Calculated properties

r2SCAN+rVV10 gives non-crystalline SiAlLaO$_x$N$_y$ (Si:Al:La = 65:27:8, O:N = 47:53) (remark: a learned potential made the glass) a density of 3.288 g/cc, a Young's modulus (Y) of 165.445 GPa, a mean number of nearest neighbours around a cation of 4.348, a mean nearest-neighbour bond distance of 1.867 angstrom and an energy of formation ΔE$_f$ of -2.028 eV/atom.

r2SCAN+rVV10 gives monoclinic AlInTe$_3$ (space group Cc) a density of 5.13 g/cc, an energy relative to competing phases of -1 meV atom⁻¹ and an atomisation energy per atom of 3.25 eV/atom.

rev-vdW-DF2 gives triclinic BNSO$_5$F$_2$ (space group P1) a density of 2.27 g/cc and an energy relative to competing phases of 5 meV atom⁻¹.

r²SCAN gives tetragonal Ni$_2$Rh$_5$Re (space group I4/mmm) a density of 12.89 g/cc, an average distance from each atom to its closest neighbor of 2.601 angstrom, a unit cell dimension a of 3.813 angstrom, a c of 14.49 angstrom and an average nearest-neighbor distance at the 12-coordinate Re site of 2.668 angstrom.

r²SCAN predicts that tetragonal Ni$_7$TaAs$_2$ (space group I4/mmm) has a density of 9.62 g/cc.

r2SCAN+U predicts that CuFe2O4 (space group P-1) has a density of 5.22 g/cc and an energy relative to competing phases of 83 meV atom⁻¹. Experimentally, CuFe2O4 (spinel) has a density of 5.35 g/cm³ (X-ray density).

r²SCAN predicts that a-Co$_{0.59}$Zr$_{0.2}$Fe$_{0.15}$B$_{0.06}$ (remark: a learned potential made the glass) has a density of 7.94 g/cc.

r²SCAN gives trigonal AuSbTeO$_6$ (space group P-31c) a density of 7.19 g/cc.

r²SCAN gives monoclinic AgLaSrS$_3$ (space group C2/m) a density of 4.73 g/cc, an energy relative to competing phases of 41 meV atom⁻¹ and an atomisation energy per atom of 4.79 eV/atom.

r²SCAN gives rhombohedral TiScN$_2$ (space group R-3m) a density of 4.88 g/cc, an energy relative to competing phases of -1 meV atom⁻¹ and an atomisation energy per atom of 6.63 eV/atom.

r²SCAN predicts that Nb4SiC3 (space group P63/mmc) has a density of 7.18 g/cc, an energy relative to competing phases of 55 meV atom⁻¹, an atomisation energy per atom of 7.26 eV/atom and a D(E$_F$) of 0.44 per eV per atom.

r²SCAN predicts that hexagonal AgYO$_2$ (space group P6$_3$/mmc) has a density of 5.76 g/cc, an energy relative to competing phases of -6 meV atom⁻¹ and an atomisation energy per atom of 5.65 eV/atom.

r²SCAN predicts that hexagonal TaSc$_2$CO$_2$ (space group P6$_3$/mmc) has a density of 7.50 g/cc, an atomisation energy per atom of 6.71 eV/atom and a D(E$_F$) of 0.414 per eV per atom.

r²SCAN predicts that Hf2Ni (space group I4/mcm) has a density of 12.98 g/cc, an energy relative to competing phases of 13 meV atom⁻¹, an atomisation energy per atom of 6.11 eV/atom and a D(E$_F$) of 0.65 per eV per atom.

r²SCAN predicts that Hf2BSb (space group P63/mmc) has a density of 11.03 g/cc, an energy relative to competing phases of 69 meV atom⁻¹, an atomisation energy per atom of 6.07 eV/atom and a D(E$_F$) of 0.46 per eV per atom.

optB86b-vdW gives CuBi (space group Pmma) a density of 10.41 g/cc and a D(E$_F$) of 0.34 per eV per atom.

r²SCAN gives LiMg2Ga (space group Fm-3m) a density of 2.87 g/cc, an energy relative to competing phases of 3 meV atom⁻¹, an atomisation energy per atom of 2.16 eV/atom and a D(E$_F$) of 0.22 per eV per atom.

r²SCAN predicts that monoclinic CoFe$_7$ (space group C2/m) has a density of 8.05 g/cc.

a learned potential gives non-crystalline TaSiYO$_x$N$_y$ (Ta:Si:Y = 40:35:25, O:N = 71:29) a density of 5.721 g/cc, an atomic number density ρ$_0$ of 73.191 atoms/nm³ and a mean cation co-ordination number of 5.246.

r2SCAN+rVV10 predicts that non-crystalline Zr$_{0.58}$La$_{0.25}$Ti$_{0.17}$O$_{1.875}$ (remark: a learned potential made the glass) has a density of 5.456 g/cc, a Young's modulus (Y) of 115 GPa, a mean number of nearest neighbours around a cation of 6.47, a mean nearest-neighbour bond distance of 2.206 angstrom and an energy of formation ΔE$_f$ of -3.66 eV/atom.

r²SCAN gives rock-salt LuS (space group Fm-3m) a density of 8.92 g/cc, an atomisation energy per atom of 5.71 eV/atom and a D(E$_F$) of 0.406 per eV per atom.

r2SCAN+rVV10 predicts that non-crystalline Si$_{0.5}$B$_{0.45}$Ti$_{0.05}$O$_{1.775}$ (remark: a learned potential made the glass; the cells have voids) has a density of 2.11 g/cc.

r²SCAN predicts that orthorhombic ZnCu$_2$GeS$_4$ (space group Ama2) has a density of 4.329 g/cc, an average distance from each atom to its closest neighbor of 2.257 angstrom, a unit cell dimension a of 7.715 angstrom, a cell length b of 7.476 angstrom, a c of 10.46 angstrom and an average nearest-neighbor distance at the 4-coordinate Zn site of 2.355 angstrom. When ZnCu2GeS4 (orthorhombic, Pmn21) is measured, the density is 4.34 g/cm³.

r2SCAN+rVV10 gives non-crystalline Hf$_{0.6}$Sr$_{0.35}$Sc$_{0.05}$O$_{1.625}$ (remark: a learned potential made the glass) a density of 7.27 g/cc.